First-principles data

## triclinic C17H12BrN3O6 in #2
r²SCAN+rVV10 results
energy above hull: 497 meV/atom
cohesive energy: 4.98 eV/atom
density: 1.82 g/cm³

## SrCoI4 in I41/amd
r²SCAN+U+rVV10 results
energy above hull: 62 meV/atom
density: 4.31 g/cm³
formation energy with spin-orbit coupling: -1.031 eV/atom

## murdochite-type Ni6MnO8 in Fm-3m
r²SCAN+U results
energy above hull: 1 meV/atom
density: 6.14 g/cm³

## monoclinic NaCa2PuBr8 in #10
r²SCAN+U results
energy above hull: 20 meV/atom
density: 4.08 g/cm³

## monoclinic Cu3Sb(PO4)4 in #6
r²SCAN results
energy above hull: 81 meV/atom
cohesive energy: 4.78 eV/atom
density: 4.24 g/cm³
formation energy with spin-orbit coupling: -1.728 eV/atom

## orthorhombic ZnNiO(AsO4) in #62
r²SCAN+U results
energy above hull: 77 meV/atom
density: 4.94 g/cm³

## rhombohedral Pb2O3 in #148
r²SCAN results
energy above hull: 30 meV/atom
cohesive energy: 3.91 eV/atom
density: 8.61 g/cm³
formation energy with spin-orbit coupling: -0.972 eV/atom
measured: Pb2O3 (P21/c): formation enthalpy -1.019 eV/atom (298 K); Pb2O3 (monoclinic, P21/c): density 10.05 g/cm³

## monoclinic Ti2Pt2GeSi in #6
r²SCAN results
energy above hull: 5 meV/atom
cohesive energy: 5.90 eV/atom
density: 9.45 g/cm³
formation energy with spin-orbit coupling: -1.017 eV/atom